Simulation summary

WTi2S4Se2 [Cm, monoclinic] by rev-vdW-DF2 → formation enthalpy -1.09 eV per atom
AlLi7 [P-1, triclinic] by MS-B86bl (remark: doubtful: it includes the strain energy of another functional's geometry) → formation enthalpy -0.05 eV per atom
ordered ZnSe0.5Te0.5 [I-42d, tetragonal] by r2SCAN → formation enthalpy -0.69 eV per atom
Na2Cd2F4BrCl [I4mm] by WC → formation enthalpy -2.12 eV per atom